When CuTa2S4 (space group P3m1) is calculated with r²SCAN+rVV10, the volume of the conventional unit cell (Z = 1) is 123.1 Å³.

We ran r²SCAN+rVV10 on Zn2P2S6 (space group C2) and found that its conventional cell volume is 431.8 Å³ and its number of formula units Z is 2.